Calculated properties

| crystal | space group | method | result |
|---|---|---|---|
| Sr2Ir3Ge | R-3m | DFT (r2SCAN) | nearest neighbours (Ir–Ge) 2.64 Å; nearest neighbours (Sr–Ir) 3.08 Å |
| Rb3ScNp2O9 | P-3m1 | DFT (r2SCAN) | nearest neighbours (Np–O) 2.03 Å; nearest neighbours (Sc–O) 2.16 Å; nearest neighbours (Rb–O) 2.96 Å |
| Sr2MgAu3As4 | P-4m2 | DFT (r2SCAN) | nearest neighbours (Au–As) 2.55 Å; nearest neighbours (Mg–As) 2.72 Å; nearest neighbours (Sr–Au) 3.39 Å |
| BaPd2S4 | P2_1/m | DFT (r2SCAN) | nearest neighbours (S–S) 2.09 Å; nearest neighbours (Pd–S) 2.33 Å; nearest neighbours (Ba–S) 3.18 Å |
| C3H3O3N3 | C2/c | r2SCAN+rVV10 | nearest neighbours (H–N) 1.02 Å; nearest neighbours (C–O) 1.22 Å |
| Cs2ReI6 | Fm-3m | r2SCAN+rVV10 | nearest neighbours (Re–I) 2.74 Å; nearest neighbours (Cs–I) 4.03 Å |
| 2H-TaSe2 | P63/mmc | r2SCAN+rVV10 | nearest neighbours (Ta–Se) 2.60 Å |
| Zr6RuCu5 | Cmmm | DFT (r2SCAN) | nearest neighbours (Zr–Cu) 2.79 Å; nearest neighbours (Zr–Ru) 2.81 Å |
| TaSnSb | Fddd | DFT (r2SCAN) | nearest neighbours (Ta–Ta) 2.83 Å; nearest neighbours (Ta–Sn) 2.88 Å; nearest neighbours (Sb–Sb) 2.90 Å |
| Ca2Mg17 | R-3m | DFT (r2SCAN) | nearest neighbours (Mg–Mg) 2.98 Å; nearest neighbours (Ca–Mg) 3.61 Å |
| Na3In3IrO8 | R-3m | DFT (r2SCAN) | nearest neighbours (Ir–O) 2.03 Å; nearest neighbours (In–O) 2.19 Å; nearest neighbours (Na–O) 2.42 Å |
| Ba2Mg4AgSn3 | P-4m2 | DFT (r2SCAN) | nearest neighbours (Mg–Ag) 2.84 Å; nearest neighbours (Mg–Sn) 2.84 Å; nearest neighbours (Ba–Sn) 3.74 Å |